DFT results

Task: estimate the r²SCANh result for Be4In5Ir3S16 (P21/c).
Answer: cell volume 1053 Å³ and number of atoms in the cell 56

Task: estimate the PET-MAD-S 1.6 (machine-learned potential) result for YPdHg (P-62m).
Answer: unit cell volume 192.8 Å³ and number of formula units Z 3

Q: What does DFT (PBE) give for In2GaNAs2 (P3m1)?
A: The conventional cell volume is 276.7 Å³ and the number of formula units Z is 2.

Q: What does r²SCAN+rVV10 give for PrThSbSe (R3m)?
A: The volume of the unit cell (hexagonal axes, Z = 3) is 353.3 Å³ and the volume per atom is 29.44 Å³.

Q: What does DFT (LDA) give for MgZn<sub>3</sub>S<sub>4</sub> (P-43m)?
A: The unit-cell volume (8 atoms) is 154.3 Å³ and the volume per atom is 19.29 Å³.

Q: What does HSE06+D3 give for alpha-NaFeO2-type potassium bismuth sulfide?
A: The cell volume (hexagonal axes) is 308.9 Å³, the number of atoms in the cell is 12 and the volume per atom is 25.74 Å³.

Q: What does DFT (PBEsol) give for RbCuSeTe<sub>2</sub> (C2/c)?
A: The volume of the conventional unit cell is 581.9 Å³ and the number of atoms in the cell is 20.

Q: What does MACE-MPA-0 (machine-learned potential) give for Mn<sub>2</sub>Ag (I4/mmm) (remark: not the ground state)?
A: The cell volume is 88.35 Å³ and the number of formula units Z is 2.